1. Zr3VP4 in P3m1: r²SCAN unit-cell volume (8 atoms) 139.5 Å³, volume per atom 17.44 Å³
2. skutterudite iron triantimonide: r²SCAN unit-cell volume (32 atoms) 778.6 Å³, volume per atom 24.33 Å³
3. cubic STO: LAK unit-cell volume (Z = 1) 61.25 Å³, volume per atom 12.25 Å³
4. monoclinic Cs5FeO4 in P2_1/c: r2SCAN+U+rVV10 unit-cell volume 1025 Å³, number of formula units Z 4